Computed values

With MACE-MPA-0 (machine-learned potential), we obtain for Sr₂PbZrO₆ (space group P4/mmm) a unit-cell volume (Z = 1) of 152.3 Å³.
With r2SCAN, we obtain for Ba₂Ru₄Ge₂AsP (space group Amm2) a unit-cell volume of 418.3 Å³ and a number of formula units Z of 2.
With LDA, we obtain for ScAgSSe (space group R3m) a unit-cell volume (hexagonal axes) of 251.1 Å³, a number of formula units Z of 3 and a volume per atom of 20.92 Å³.
Calculations on Cd3TeS2 (space group Fdd2) with r2SCAN+rVV10 yield a unit-cell volume of 2676 Å³ and a number of atoms in the cell of 96.
Calculations on Zn₄SiN₄ (space group Pbca) with r2SCAN yield a unit-cell volume of 830.2 Å³, a number of formula units Z of 8 and a volume per atom of 11.53 Å³.
Calculations on LaPdCuZn (space group R3m) with r2SCAN+SOC yield a unit-cell volume (hexagonal axes) of 240.4 Å³ and a number of atoms in the cell of 12.
With optPBE-vdW, we obtain for Fe₂Ni₉As (space group P4/mmm) a unit-cell volume (12 atoms) of 137.2 Å³ and a volume per atom of 11.43 Å³.
Calculations on CuZr (space group R3̄m) with SevenNet-0 (machine-learned potential) yield a unit-cell volume (hexagonal axes) of 105.2 Å³ and a number of atoms in the cell of 6.
Calculations on half-Heusler DyNiSb with B3LYP yield a unit-cell volume of 262.1 Å³ and a number of atoms in the cell of 12.
With PBE, we obtain for DyNi2Ga3 (space group P6/mmm) a unit-cell volume (18 atoms) of 285.1 Å³ and a volume per atom of 15.84 Å³.
With HSE06+D3, we obtain for PdPt₂NiS₈ (space group C2/m) a unit-cell volume (24 atoms) of 458.2 Å³.
With HSE06, we obtain for CGe₂Pb₄Si (space group I4̄2m) a unit-cell volume of 438.1 Å³ and a number of atoms in the cell of 16.
With r2SCAN, we obtain for MgCd (space group Pmma) a unit-cell volume of 83.04 Å³ and a number of atoms in the cell of 4.
Calculations on LuMn₄Al₈ (space group I4/mmm) with SevenNet-0 (machine-learned potential) yield a unit-cell volume (Z = 2) of 390.2 Å³ and a volume per atom of 15.01 Å³.
With PBEsol, we obtain for LiGaTe₂ (space group P4/mmm) a unit-cell volume (4 atoms) of 96.02 Å³.
With r2SCAN, we obtain for Pt₃Cd₇ (space group Im3̄m) a unit-cell volume of 850.8 Å³, a number of atoms in the cell of 40 and a volume per atom of 21.27 Å³.
Calculations on TaNi₆Cu (space group P6̄m2) with r2SCAN yield a unit-cell volume (8 atoms) of 90.88 Å³.
With PET-OMAD-S (machine-learned potential), we obtain for ZnGeAs₂ (space group Pmm2) a unit-cell volume of 89.82 Å³ and a number of formula units Z of 1.
With PET-OMat-S+D3(BJ) (machine-learned potential), we obtain for Na₂AgCl₃ (space group I4/mmm) a unit-cell volume of 256.2 Å³ and a number of formula units Z of 2.
Calculations on CeTc₄P₂ (space group Cmmm) with r2SCAN yield a unit-cell volume of 222.3 Å³, a number of formula units Z of 2 and a volume per atom of 15.88 Å³.
Calculations on spinel Co₃O₄ with PBE yield a unit-cell volume of 531.7 Å³ and a number of formula units Z of 8.
With r2SCAN+D3(BJ), we obtain for HfV₂O₄ (space group I4₁/amd) a unit-cell volume (28 atoms) of 286.1 Å³.
With PET-OMat-S (machine-learned potential), we obtain for Y₄Ga₂N (space group I4/mmm) a unit-cell volume of 327.9 Å³ and a number of atoms in the cell of 14.
With r2SCAN-L, we obtain for one-dimensional long-period superstructure PdCu3 (space group P4/mmm) a unit-cell volume (Z = 7) of 354.2 Å³.